Lu$_{4}$SiSe$_{3}$ (I4/mmm, #139), spin-orbit: if heavy / the Boltzmann equation for a metal (r²SCAN, scaled by Ziman's formula, with PBEsol's spin-orbit correction) / phonon-limited resistivity at 77 K by Ziman's formula in r2SCAN, with any correction for spin-orbit coupling: 3.94 μΩ cm